At the r²SCAN+rVV10 level, ZnHfRuO6 in Pbcn shows a conventional cell volume (36 atoms) of 398.2 Å³.
At the r²SCAN+U level, Ba2Ni2TeIO12 in P312, No. 149 shows a conventional cell volume of 260.8 Å³, a number of formula units Z of 1 and a volume per atom of 14.49 Å³.
At the r2SCAN level, RuGa2Al6 in P-62m, No. 189 shows a conventional cell volume (9 atoms) of 142.3 Å³.
At the r2SCAN level, RaTe3 in P-421m, No. 113 shows a conventional cell volume (Z = 2) of 305.2 Å³.
At the r²SCAN+SOC level, Y5ScIr3Pd3 in Imm2, No. 44 shows a conventional cell volume (Z = 2) of 479.8 Å³ and a volume per atom of 19.99 Å³.
According to PBEsol, rock-salt CaO has a conventional cell volume of 108.3 Å³ and a number of atoms in the cell of 8.
According to r2SCAN, Cd6ZnHg3Se2Te8 in C2 has a conventional cell volume of 1331 Å³ and a number of atoms in the cell of 40.
According to r²SCAN+rVV10, LiH4BO4 in C2, No. 5 has a conventional cell volume (Z = 2) of 145.8 Å³.
At the HSE06 level, Ga23SbB8N32 in P1, No. 1 shows a conventional cell volume (Z = 1) of 672.0 Å³.
According to LDA, Mo4AgGeC2 in P-6m2, No. 187 has a conventional cell volume of 104.6 Å³ and a number of atoms in the cell of 8.
At the HSE06 level, thortveitite-type Y2Si2O7 shows a conventional cell volume (22 atoms) of 286.2 Å³.
At the r²SCAN+U level, MgCoTeO6 in P-31c shows a conventional cell volume of 189.7 Å³ and a number of atoms in the cell of 18.